At the DFT (r2SCAN) level, tetragonal Sr₂MgGa₄Sn₃ (space group P-4m2, #115) shows a plasma frequency ωp of 4.65 eV, an RMS Fermi velocity of 8.44 ×10⁵ m/s, an interconnect figure of merit ρλ of 20.8 ×10⁻¹⁶ Ω m², a min. plasma freq. of 1.80 eV, a largest principal value of ωp of 5.55 eV and an electrical resistivity times electron mean free path (ρ·λ) for transport along the best axis of 15.1 ×10⁻¹⁶ Ω m². According to DFT (r2SCAN), monoclinic Ni₅Rh₄Ir (space group C2/m, #12) has a plasma frequency ωp of 4.66 eV, an RMS Fermi velocity of 3.21 ×10⁵ m/s, an interconnect figure of merit ρλ of 8.15 ×10⁻¹⁶ Ω m², a min. plasma freq. of 4.01 eV, a largest principal value of ωp of 5.25 eV and an electrical resistivity times electron mean free path (ρ·λ) for transport along the best axis of 6.84 ×10⁻¹⁶ Ω m². At the DFT (r2SCAN) level, orthorhombic LaRh (space group Cmcm, #63) shows a plasma frequency ωp of 3.03 eV, an RMS Fermi velocity of 5.01 ×10⁵ m/s, an interconnect figure of merit ρλ of 28.8 ×10⁻¹⁶ Ω m², a min. plasma freq. of 2.44 eV, a largest principal value of ωp of 3.64 eV and an electrical resistivity times electron mean free path (ρ·λ) for transport along the best axis of 22.1 ×10⁻¹⁶ Ω m². At the DFT (r2SCAN) level, monoclinic YMgZn₁₁ (space group C2/m, #12) shows a plasma frequency ωp of 5.43 eV, an RMS Fermi velocity of 9.72 ×10⁵ m/s, an interconnect figure of merit ρλ of 17.1 ×10⁻¹⁶ Ω m², a min. plasma freq. of 4.70 eV, a largest principal value of ωp of 6.56 eV and an electrical resistivity times electron mean free path (ρ·λ) for transport along the best axis of 12.3 ×10⁻¹⁶ Ω m². At the DFT (r2SCAN) level, monoclinic Hf₄Zn₂Al₅ (space group P2/m, #10) shows a plasma frequency ωp of 2.95 eV, an RMS Fermi velocity of 3.78 ×10⁵ m/s, an interconnect figure of merit ρλ of 23.1 ×10⁻¹⁶ Ω m², a min. plasma freq. of 2.20 eV, a largest principal value of ωp of 3.70 eV and an electrical resistivity times electron mean free path (ρ·λ) for transport along the best axis of 15.0 ×10⁻¹⁶ Ω m². According to r2SCAN+rVV10, tetragonal LaZnBi₂ (space group P4/nmm, #129) has a plasma frequency ωp of 4.56 eV, an RMS Fermi velocity of 7.80 ×10⁵ m/s, an interconnect figure of merit ρλ of 20.4 ×10⁻¹⁶ Ω m², a min. plasma freq. of 1.42 eV, a largest principal value of ωp of 5.49 eV and an electrical resistivity times electron mean free path (ρ·λ) for transport along the best axis of 14.2 ×10⁻¹⁶ Ω m². According to DFT (r2SCAN), cubic YPd₄Au (space group F-43m, #216) has a plasma frequency ωp of 4.73 eV, an RMS Fermi velocity of 5.52 ×10⁵ m/s and an interconnect figure of merit ρλ of 12.2 ×10⁻¹⁶ Ω m². At the DFT (r2SCAN) level, ZrBe (space group Cmcm) shows a plasma frequency ωp of 3.74 eV, an RMS Fermi velocity of 3.49 ×10⁵ m/s, an interconnect figure of merit ρλ of 12.8 ×10⁻¹⁶ Ω m², a min. plasma freq. of 2.81 eV, a largest principal value of ωp of 4.46 eV and an electrical resistivity times electron mean free path (ρ·λ) for transport along the best axis of 9.39 ×10⁻¹⁶ Ω m². According to DFT (r2SCAN), TaPt9Cu2 (space group P4/mmm) has a plasma frequency ωp of 4.33 eV, an RMS Fermi velocity of 3.08 ×10⁵ m/s, an interconnect figure of merit ρλ of 9.25 ×10⁻¹⁶ Ω m², a min. plasma freq. of 3.74 eV, a largest principal value of ωp of 4.59 eV and an electrical resistivity times electron mean free path (ρ·λ) for transport along the best axis of 8.18 ×10⁻¹⁶ Ω m². At the DFT (r2SCAN) level, monoclinic Sr₃Mg₂Cu₄ (space group C2/m, #12) shows a plasma frequency ωp of 4.04 eV, an RMS Fermi velocity of 5.49 ×10⁵ m/s, an interconnect figure of merit ρλ of 18.2 ×10⁻¹⁶ Ω m², a min. plasma freq. of 2.65 eV, a largest principal value of ωp of 4.87 eV and an electrical resistivity times electron mean free path (ρ·λ) for transport along the best axis of 13.5 ×10⁻¹⁶ Ω m². At the DFT (r2SCAN) level, YRu2As2 (space group I4/mmm) shows a plasma frequency ωp of 4.06 eV, an RMS Fermi velocity of 4.99 ×10⁵ m/s, an interconnect figure of merit ρλ of 17.4 ×10⁻¹⁶ Ω m², a min. plasma freq. of 3.27 eV, a largest principal value of ωp of 5.29 eV and an electrical resistivity times electron mean free path (ρ·λ) for transport along the best axis of 11.2 ×10⁻¹⁶ Ω m². According to DFT (r2SCAN), NdPdZn (space group P-62m) has a plasma frequency ωp of 3.61 eV, an RMS Fermi velocity of 3.98 ×10⁵ m/s, an interconnect figure of merit ρλ of 16.5 ×10⁻¹⁶ Ω m², a min. plasma freq. of 3.06 eV, a largest principal value of ωp of 4.51 eV and an electrical resistivity times electron mean free path (ρ·λ) for transport along the best axis of 10.7 ×10⁻¹⁶ Ω m². According to r2SCAN+U, triclinic NiV₁₁O₁₈ (space group P1, #1) has a plasma frequency ωp of 0.85 eV, an RMS Fermi velocity of 1.10 ×10⁵ m/s, an interconnect figure of merit ρλ of 78.8 ×10⁻¹⁶ Ω m², a min. plasma freq. of 0.78 eV, a largest principal value of ωp of 0.94 eV and an electrical resistivity times electron mean free path (ρ·λ) for transport along the best axis of 64.8 ×10⁻¹⁶ Ω m². According to DFT (r2SCAN), Sr2Ag3Ge (space group Pmm2) has a plasma frequency ωp of 4.14 eV, an RMS Fermi velocity of 6.63 ×10⁵ m/s, an interconnect figure of merit ρλ of 20.4 ×10⁻¹⁶ Ω m², a min. plasma freq. of 3.73 eV, a largest principal value of ωp of 4.62 eV and an electrical resistivity times electron mean free path (ρ·λ) for transport along the best axis of 16.4 ×10⁻¹⁶ Ω m². According to DFT (r2SCAN), monoclinic NbAuGa (space group P2₁/m, #11) has a plasma frequency ωp of 4.63 eV, an RMS Fermi velocity of 6.40 ×10⁵ m/s, an interconnect figure of merit ρλ of 15.2 ×10⁻¹⁶ Ω m², a min. plasma freq. of 3.80 eV, a largest principal value of ωp of 5.69 eV and an electrical resistivity times electron mean free path (ρ·λ) for transport along the best axis of 10.3 ×10⁻¹⁶ Ω m². According to r2SCAN+rVV10, tetragonal PuCdSb₂ (space group P4/nmm, #129) has a plasma frequency ωp of 1.91 eV, an RMS Fermi velocity of 2.37 ×10⁵ m/s, an interconnect figure of merit ρλ of 41.5 ×10⁻¹⁶ Ω m², a min. plasma freq. of 0.52 eV, a largest principal value of ωp of 2.31 eV and an electrical resistivity times electron mean free path (ρ·λ) for transport along the best axis of 28.8 ×10⁻¹⁶ Ω m².